Simulation summary

r2SCAN meta-GGA gives Rb2KIrF6 [C2/m, no. 12] a 4p orbital population per Rb atom (occupied states) of 6.0, a normalized first moment of the occupied Rb 4p projected density of states about the VBM of -10.55 eV, a 3p orbital population per K atom (occupied states) of 6.0, a normalized first moment of the occupied K 3p projected density of states about the VBM of -12.79 eV, a 5d orbital population per Ir atom (occupied states) of 7.0 and a normalized first moment of the occupied Ir 5d projected density of states about the VBM of -1.76 eV.

r2SCAN+rVV10 predicts that C22H18N4O2 [P-1, no. 2] has a 2p orbital population per C atom (occupied states) of 2.7, a normalized first moment of the occupied C 2p projected density of states about the VBM of -5.40 eV, a 1s orbital population per H atom (occupied states) of 0.6, a normalized first moment of the occupied H 1s projected density of states about the VBM of -6.44 eV, a 2p orbital population per O atom (occupied states) of 4.7 and a normalized first moment of the occupied O 2p projected density of states about the VBM of -5.02 eV.

r2SCAN meta-GGA predicts that HfZrAu2Ge4 [P4mm] has a 5d orbital population per Hf atom (occupied states) of 3.2, an occupied Hf 5d band center relative to the Fermi level of -2.71 eV, a 4d orbital population per Zr atom (occupied states) of 3.2, an occupied Zr 4d band center relative to the Fermi level of -2.38 eV, a 5d orbital population per Au atom (occupied states) of 9.6 and an occupied Au 5d band center relative to the Fermi level of -5.01 eV.

r2SCAN+rVV10 predicts that Sr8Bi4H2O [I4/mmm, no. 139] has a 6s orbital population per Bi atom (occupied states) of 1.8, a normalized first moment of the occupied Bi 6s projected density of states about the VBM of -9.73 eV, a 6p orbital population per Bi atom (occupied states) of 4.9, a normalized first moment of the occupied Bi 6p projected density of states about the VBM of -1.16 eV, a 2p orbital population per O atom (occupied states) of 5.4 and a normalized first moment of the occupied O 2p projected density of states about the VBM of -3.20 eV.

r2SCAN meta-GGA predicts that Cr2TiSe4 [C2/m] has a 3d orbital population per Cr atom (occupied states) of 4.8, an occupied Cr 3d band center relative to the Fermi level of -2.75 eV, a 3d orbital population per Ti atom (occupied states) of 2.8, an occupied Ti 3d band center relative to the Fermi level of -2.17 eV, a 4p orbital population per Se atom (occupied states) of 4.7 and an occupied Se 4p band center relative to the Fermi level of -3.86 eV.

r2SCAN meta-GGA gives LaYAg2As4 [P4mm, no. 99] a 5d orbital population per La atom (occupied states) of 2.1, a 4f orbital population per La atom (occupied states) of 0.2, an occupied La 4f band center relative to the Fermi level of -1.48 eV, a 4d orbital population per Y atom (occupied states) of 2.0, a 4d orbital population per Ag atom (occupied states) of 9.8 and an occupied Ag 4d band center relative to the Fermi level of -4.61 eV.

r2SCAN meta-GGA gives NbNi4Pt [F-43m, no. 216] a 4d orbital population per Nb atom (occupied states) of 4.3, an occupied Nb 4d band center relative to the Fermi level of -3.11 eV, a 3d orbital population per Ni atom (occupied states) of 8.8, an occupied Ni 3d band center relative to the Fermi level of -2.14 eV, a 5d orbital population per Pt atom (occupied states) of 9.0 and an occupied Pt 5d band center relative to the Fermi level of -3.66 eV.

r2SCAN meta-GGA predicts that Mn6AlSi [P4/mmm, no. 123] has a 3d orbital population per Mn atom (occupied states) of 5.8, an occupied Mn 3d band center relative to the Fermi level of -2.68 eV, a 3p orbital population per Al atom (occupied states) of 2.8, an occupied Al 3p band center relative to the Fermi level of -3.37 eV, a 3p orbital population per Si atom (occupied states) of 3.4 and an occupied Si 3p band center relative to the Fermi level of -4.24 eV.

r2SCAN meta-GGA predicts that Ta8Co [I4/mmm, no. 139] has a 5d orbital population per Ta atom (occupied states) of 4.1, an occupied Ta 5d band center relative to the Fermi level of -1.88 eV, a 3d orbital population per Co atom (occupied states) of 7.7 and an occupied Co 3d band center relative to the Fermi level of -2.36 eV.

r2SCAN meta-GGA predicts that Sc4HfCu5 [P4/mmm] has a 3d orbital population per Sc atom (occupied states) of 2.0, an occupied Sc 3d band center relative to the Fermi level of -1.93 eV, a 5d orbital population per Hf atom (occupied states) of 3.3, an occupied Hf 5d band center relative to the Fermi level of -2.35 eV, a 3d orbital population per Cu atom (occupied states) of 9.7 and an occupied Cu 3d band center relative to the Fermi level of -3.43 eV.

r2SCAN meta-GGA predicts that ZrCuSn [P63/mmc] has a 5p orbital population per Sn atom (occupied states) of 3.2 and an occupied Sn 5p band center relative to the Fermi level of -3.34 eV.

r2SCAN meta-GGA gives YMgO [Cmce, no. 64] a 4d orbital population per Y atom (occupied states) of 1.6, an occupied Y 4d band center relative to the Fermi level of -4.11 eV, a 2p orbital population per O atom (occupied states) of 4.9 and an occupied O 2p band center relative to the Fermi level of -5.56 eV.

r2SCAN meta-GGA gives Bi2BrF5 [Immm] a 6s orbital population per Bi atom (occupied states) of 1.9, a normalized first moment of the occupied Bi 6s projected density of states about the VBM of -8.01 eV, a 6p orbital population per Bi atom (occupied states) of 1.0, a normalized first moment of the occupied Bi 6p projected density of states about the VBM of -4.31 eV, a 4p orbital population per Br atom (occupied states) of 5.5 and a normalized first moment of the occupied Br 4p projected density of states about the VBM of -0.54 eV.

r2SCAN meta-GGA predicts that SrCoGe2 [R-3m, no. 166] has a 3d orbital population per Co atom (occupied states) of 8.0, an occupied Co 3d band center relative to the Fermi level of -1.73 eV, a 4s orbital population per Ge atom (occupied states) of 1.5, an occupied Ge 4s band center relative to the Fermi level of -8.69 eV, a 4p orbital population per Ge atom (occupied states) of 3.1 and an occupied Ge 4p band center relative to the Fermi level of -3.13 eV.

r2SCAN+U gives KLi2CeBr6 [R3] a 3p orbital population per K atom (occupied states) of 6.0, a normalized first moment of the occupied K 3p projected density of states about the VBM of -12.80 eV, a 5d orbital population per Ce atom (occupied states) of 1.6, a 4f orbital population per Ce atom (occupied states) of 1.2, a normalized first moment of the occupied Ce 4f projected density of states about the VBM of -0.12 eV and a 4p orbital population per Br atom (occupied states) of 5.6.

r2SCAN meta-GGA predicts that La5Au2 [C2/c, no. 15] has a 5d orbital population per La atom (occupied states) of 2.2, an occupied La 5d band center relative to the Fermi level of -1.29 eV, a 4f orbital population per La atom (occupied states) of 0.1, an occupied La 4f band center relative to the Fermi level of -1.42 eV, a 5d orbital population per Au atom (occupied states) of 9.4 and an occupied Au 5d band center relative to the Fermi level of -5.14 eV.